Simulation summary

DFT-r2SCAN gives Zr3IrCoNiAl3 (P-6) a unit cell volume (Z = 1) of 146.0 Å³.

MACE-MPA-0 (machine-learned potential) predicts that Sb2InP3 (P-6m2) has a cell volume of 165.6 Å³ and a number of atoms in the cell of 6.

DFT-r2SCAN predicts that Mg4SSe3 (Amm2) has a cell volume of 405.6 Å³ and a number of formula units Z of 2.

TM predicts that rhombohedral barium zirconium oxide (R3̄c) has a cell volume V (hexagonal axes) of 446.4 Å³ and a number of atoms in the cell of 30.

PET-OMat-S (machine-learned potential) gives cubic AlB₃N₄ (P4̄3m) a unit cell volume of 56.69 Å³ and a number of atoms in the cell of 8.

HISS+SOC gives tetragonal CaCo₂Ga₂ (I4/mmm) (remark: doubtful: it relaxed to a cell whose proportions differ from the given one's by over 8%) a conventional cell volume of 164.0 Å³ and a number of atoms in the cell of 10.

PET-OMat-S (machine-learned potential) gives orthorhombic Hf₄ZrC₂N₃ (Imm2) a cell volume V (20 atoms) of 242.4 Å³.

r2SCAN+rVV10+SOC predicts that monoclinic Pb₄AsSbBr₂ (P2/m) has a volume of the unit cell of 252.8 Å³ and a number of formula units Z of 1.